When orthorhombic NiSiTi is calculated with MACE-MPA-0 (machine-learned potential), the volume of the conventional unit cell (12 atoms) is 159.2 Å³.
When Co<sub>2</sub>Nb<sub>3</sub>Si<sub>4</sub>Ta (C2) is calculated with r²SCAN, the unit cell volume (20 atoms) is 279.4 Å³.
When Pb<sub>2</sub>Pd<sub>3</sub>Se<sub>2</sub> (R-3m) is calculated with PBEsol, the cell volume (hexagonal axes) is 438.3 Å³, the number of formula units Z is 3 and the volume per atom is 20.87 Å³.
When As1 Au1 K2 (Cmcm, #63) is calculated with r²SCAN, the volume of the conventional unit cell is 471.7 Å³ and the number of formula units Z is 4.
When Nb<sub>2</sub>O<sub>4</sub>Sr (Pbcm) is calculated with r²SCAN, the unit cell volume (Z = 4) is 375.2 Å³.
When BaGeCO (P3m1) is calculated with MACE-MPA-0+D3(BJ) (machine-learned potential), the cell volume is 71.33 Å³, the number of formula units Z is 1 and the volume per atom is 17.83 Å³.
When Li2AgAl (F-43m) is calculated with r²SCAN, the unit cell volume (16 atoms) is 248.3 Å³.
When Ba<sub>2</sub>MgS<sub>3</sub> (P-6) is calculated with PBE, the conventional cell volume (Z = 1) is 224.8 Å³ and the volume per atom is 37.47 Å³.
We ran r²SCAN on LiMgRh<sub>3</sub>Zn (P-6) and found that its cell volume (Z = 1) is 82.92 Å³ and its volume per atom is 13.82 Å³.
When AgAl<sub>4</sub>Cu<sub>3</sub>Se<sub>8</sub> (P1) is calculated with r2SCAN+rVV10, the unit-cell volume (Z = 1) is 353.0 Å³.
We ran r2SCAN+rVV10 on Ba2SrSb2 (P21/c) and found that its conventional cell volume (20 atoms) is 872.0 Å³ and its volume per atom is 43.60 Å³.
When BeLiN (Pnma) is calculated with HSE06, the unit cell volume (12 atoms) is 103.0 Å³.
We ran r²SCAN on CuGaPt<sub>2</sub> (Fm-3m) and found that its volume of the unit cell is 222.9 Å³ and its number of formula units Z is 4.
When AsNbO<sub>5</sub> (P4/nmm) is calculated with PBEsol, the unit-cell volume is 181.8 Å³ and the number of formula units Z is 2.
We ran HSE06 on Sc4Ta2BC3 (P1) and found that its unit cell volume (10 atoms) is 149.1 Å³ and its volume per atom is 14.91 Å³.
When Al1 Sc1 Se3 (P3m1, #156) is calculated with rev-vdW-DF2, the cell volume is 123.2 Å³ and the number of atoms in the cell is 5.
We ran optB88-vdW on AuKMgSe<sub>2</sub> (P2/c) and found that its volume of the conventional unit cell (10 atoms) is 274.2 Å³ and its volume per atom is 27.42 Å³.
When Hf<sub>2</sub>O<sub>8</sub>TiZr (Amm2) is calculated with SevenNet-l3i5 (machine-learned potential), the conventional cell volume (24 atoms) is 267.6 Å³ and the volume per atom is 11.15 Å³.
We ran PET-OMat-S (machine-learned potential) on Mo<sub>4</sub>W (I4/m) and found that its conventional cell volume is 158.7 Å³ and its number of formula units Z is 2.
We ran PBE+D3(BJ) on AlGaP<sub>2</sub> (R3m) and found that its cell volume (hexagonal axes) is 243.5 Å³ and its number of formula units Z is 3.
When In<sub>3</sub>P<sub>3</sub>S<sub>3</sub>Tl<sub>2</sub> (Pm) is calculated with optB88-vdW, the cell volume V (11 atoms) is 309.4 Å³.
We ran r2SCAN+U on Fe<sub>3</sub>O<sub>24</sub>Se<sub>6</sub>Zn<sub>2</sub> (P-1) and found that its unit cell volume is 566.3 Å³, its number of atoms in the cell is 35 and its volume per atom is 16.18 Å³.
We ran r²SCAN on cubic BAs (F-43m) and found that its unit cell volume (8 atoms) is 109.5 Å³.
We ran r²SCAN on BaCa<sub>2</sub>P<sub>2</sub> (P-3m1) and found that its cell volume V (Z = 1) is 154.5 Å³.
When O<sub>3</sub>PbSi (Pm-3m) is calculated with LDA, the unit cell volume is 49.47 Å³, the number of atoms in the cell is 5 and the volume per atom is 9.894 Å³.
When CuNaTe<sub>3</sub>Zr (Pnma) is calculated with HSE06, the unit cell volume (Z = 4) is 666.7 Å³.
When InPd<sub>3</sub>Sc<sub>4</sub> (R-3m) is calculated with HSE06, the unit cell volume (hexagonal axes, 24 atoms) is 458.4 Å³.
We ran r2SCAN+U on O<sub>5</sub>SV (C2) and found that its unit cell volume is 788.9 Å³, its number of formula units Z is 10 and its volume per atom is 11.27 Å³.
When GeHfO<sub>4</sub> (P-42<sub>1</sub>m) is calculated with revTPSS, the conventional cell volume (12 atoms) is 133.3 Å³ and the volume per atom is 11.11 Å³.
We ran PET-OMAD-S (machine-learned potential) on Cd2ZnS2Te (Imm2) and found that its unit cell volume is 308.2 Å³ and its number of atoms in the cell is 12.
We ran PBE on GeHfN<sub>8</sub>Si<sub>3</sub>Sn (Pm) and found that its unit cell volume (Z = 1) is 180.3 Å³ and its volume per atom is 12.88 Å³.
We ran PET-OMat-S (machine-learned potential) on CoLiOSe (R3m) and found that its unit cell volume (hexagonal axes, Z = 3) is 151.4 Å³ and its volume per atom is 12.62 Å³.